Computed values

GeMn2S4 (Pnma, orthorhombic) by r2SCAN → shear modulus 29.8 GPa, Young's modulus E 76.6 GPa, Poisson's ratio ν 0.29, volumetric mass density 3.64 g/cc, bulk modulus B 58.9 GPa, AU 0.29 [expt.: density 3.59 g/cm³ (olivine, X-ray density)]
BeSb2Si (Amm2, orthorhombic) by HSEsol → mean atomic volume 23.9 Å^3/atom
ordered Sr0.8Ca0.2Te (I4/mmm, tetragonal) by r2SCAN+SOC → intrinsic conductivity per unit relaxation time (σ/τ) at T = 900 K 0.00011 ×10¹⁸ per Ω m s
GeIrMgO6 (P-31c, trigonal) by r2SCAN → pressure derivative of the band gap -9.5 meV/GPa, calculated derivative of the band gap with respect to ln V 1.23 eV, calculated direct band gap deformation potential ∂Eg,dir/∂ln V 1.06 eV, logarithmic volume derivative of the magnetic moment 0.32, bulk modulus B 130 GPa
ordered CdSnSb0.5As1.5 (C2, monoclinic), conduction electrons by HSE06+SOC → maximum power factor divided by relaxation time at 600 K with a Seebeck coefficient magnitude of at least 100 μV/K 1.4 ×10¹⁰ W/(m K² s), maximum power factor divided by relaxation time at 900 K with a Seebeck coefficient magnitude of at least 100 μV/K 3.1 ×10¹⁰ W/(m K² s)
PtAgCu2 (I4/mmm) by PET-MAD-S 1.6 (machine-learned potential) → arithmetic mean of the Voigt and Reuss shear moduli 46.38 GPa, aggregate Young's modulus Y (VRH) 126.4 GPa, second-order elastic constant C11 221.3 GPa, second-order elastic constant C12 101.8 GPa, second-order elastic constant C13 143.7 GPa, second-order elastic constant C33 163.5 GPa
C5H10N2O8Zn (P-1) by r2SCAN+rVV10 → electron mass in a direction 18° away from the perpendicular to the b–c plane 2.5 mₑ, me* at 15° from b 6.0 mₑ
Ni3P2 (C2/m) by r2SCAN → average Ni Bader charge 0.21 e, average P Bader charge -0.31 e
Mn7V6 (R-3m, rhombohedral) by r2SCAN → calculated VBM–CBM gap 0.00 eV
Os2S5 (C2/m, monoclinic) by MACE-MPA-0 (machine-learned potential) (remark: without LO-TO splitting) → maximum zone-center phonon frequency (no LO-TO splitting) 459 cm⁻¹
Ca3S7Sn2 (P63, hexagonal) by r2SCAN+SOC → r²SCAN energy gap with spin-orbit interaction 1.85 eV
BaNi5P3 (Cmcm, orthorhombic) by r2SCAN → EFG Vzz (Ba) 10.5 ×10²¹ V/m², ηQ(Ba) 0.31, Ba NQCC (absolute value) 60.2 MHz, max. NQR freq. (Ba) 30.6 MHz
As2SSc6 (P-62m, hexagonal), (10-10) surface by r2SCAN → E_surf 1.08 J m⁻²
BF3 (Cmcm) by HSE06+D3 → total magnetic moment per atom 0.00 μ_B/atom
magnesium boronitride (P63/mmc, hexagonal), beryllium on the boron site (Be_B) by r2SCAN with HSE06 band edges (remark: further charges may be stable) → 0–0 transition energy for electron capture starting from charge state 0 1.74 eV, E_rel (e⁻ capture at q = 0) 0.44 eV, mean phonon energy Eph for capture of an electron by the 0 charge state 78 meV, HR factor S, lower limit (e⁻ capture, charge state 0) 5.7, classical electron capture barrier ΔEb (initial charge 0) 0.95 eV, emission peak energy for radiative electron capture in charge state 0 1.30 eV
IrLa3Pt2Sn3 (P-62m, hexagonal) by r2SCAN → Fermi-level density of states g(EF) in the presence of SOC 0.31 per eV per atom